Simulation summary

| formula | space group | functional | vibrational entropy at 50 K [J/(mol K)] | vibrational entropy at 100 K [J/(mol K)] | vibrational entropy at 200 K [J/(mol K)] | vibrational entropy at 298 K [J/(mol K)] | vibrational entropy at 600 K [J/(mol K)] | vibrational entropy at 1000 K [J/(mol K)] |
|---|---|---|---|---|---|---|---|---|
| TmNiSb | F-43m | r2SCAN | 10.5 | 37.5 | 80.4 | 108.6 | 159.6 | 197.7 |